r2SCAN run on Ca3RhSi3 (#63) finished: distance to the convex hull = 82 meV per atom, cohesive energy = 4.34 eV atom⁻¹, electronic density of states at the Fermi level N(E_F) = 0.47 per eV per atom, bare Sommerfeld coefficient = 7.77 mJ/(mol K²), crystallographic density D_x = 3.47 g/cm3
r2SCAN run on BaCo2Ga5 (#71) finished: distance to the convex hull = 74 meV per atom, cohesive energy = 3.50 eV atom⁻¹, electronic density of states at the Fermi level N(E_F) = 0.48 per eV per atom, bare Sommerfeld coefficient = 9.04 mJ/(mol K²), crystallographic density D_x = 6.73 g/cm3
r2SCAN run on V4InC2P (#187) finished: distance to the convex hull = 40 meV per atom, cohesive energy = 5.59 eV atom⁻¹, electronic density of states at the Fermi level N(E_F) = 0.56 per eV per atom, bare Sommerfeld coefficient = 10.64 mJ/(mol K²), crystallographic density D_x = 6.40 g/cm3
r2SCAN run on Li2CaLaF8 (I-4) finished: distance to the convex hull = 105 meV per atom, cohesive energy = 4.87 eV atom⁻¹, electronic density of states at the Fermi level N(E_F) = 0.79 per eV per atom, bare Sommerfeld coefficient = 22.3 mJ/(mol K²), crystallographic density D_x = 3.67 g/cm3
r2SCAN run on perovskite NdRhO3 (#62) finished: heat capacity C_v at 50 K = 15.5 J/(mol K), heat capacity C_v at 100 K = 41.5 J/(mol K), heat capacity C_v at 200 K = 79.0 J/(mol K), heat capacity C_v at 298 K = 98.5 J/(mol K), heat capacity C_v at 600 K = 117.0 J/(mol K), heat capacity C_v at 1000 K = 122.0 J/(mol K)
PBEsol+DMFT run on Ni8Bi2P (#71) finished: electronic specific heat coefficient = 28.35 mJ/(mol K²)
PET-OMAD-S (machine-learned potential) run on BaSrAg2As2 (P-3m1) finished: lowest optical-branch frequency at the BZ center (negative for an imaginary mode) = 59.17 cm⁻¹, average linear thermal expansion coefficient at 300 K = 16.92 ×10⁻⁶ K⁻¹, in-plane (⊥ c) coefficient of linear thermal expansion at 300 K = 11.48 ×10⁻⁶ K⁻¹, linear thermal expansion coefficient parallel to the c axis at 300 K = 27.81 ×10⁻⁶ K⁻¹, macroscopic Grüneisen parameter at 300 K = 1.534, C_P(T = 300 K) = 149.22 J/(mol K)
r2SCAN+rVV10 run on HgCd2S3 (Cmc21) finished: heat capacity C_v at 50 K = 57.6 J/(mol K), heat capacity C_v at 100 K = 93.6 J/(mol K), heat capacity C_v at 200 K = 128.4 J/(mol K), heat capacity C_v at 298 K = 139.2 J/(mol K), heat capacity C_v at 600 K = 147.0 J/(mol K), heat capacity C_v at 1000 K = 148.8 J/(mol K)
PBEsol+DMFT at 600 K with a fixed double counting run on Y11Ni4In9 (#65) finished: smaller of the magnetic-ion shares of the valence and conduction band edge states in DMFT, taken as 0 when no gap exists or a wide band sets it = 0.00 %, electronic heat capacity coefficient by DMFT = 29 mJ/(mol K²)
r2SCAN run on Cs2UTa3O12 (#166) finished: distance to the convex hull = 44 meV per atom, cohesive energy = 6.52 eV atom⁻¹, electronic density of states at the Fermi level N(E_F) = 0.37 per eV per atom, bare Sommerfeld coefficient = 15.8 mJ/(mol K²), crystallographic density D_x = 6.78 g/cm3, E_form (SOC) = -2.941 eV atom⁻¹
r2SCAN run on RhPt3Si4 (Pm) finished: distance to the convex hull = 0.0 meV per atom, cohesive energy = 5.92 eV atom⁻¹, electronic density of states at the Fermi level N(E_F) = 0.22 per eV per atom, bare Sommerfeld coefficient = 4.16 mJ/(mol K²), crystallographic density D_x = 11.31 g/cm3, E_form (SOC) = -0.754 eV atom⁻¹
r2SCAN+rVV10 run on Ba3VS5 (#62) finished: S_vib(50 K) = 45.0 J/(mol K), S_vib(100 K) = 125.1 J/(mol K), S_vib(200 K) = 243.9 J/(mol K), S_vib(298 K) = 324.0 J/(mol K), S_vib(600 K) = 474.3 J/(mol K), S_vib(1000 K) = 587.7 J/(mol K)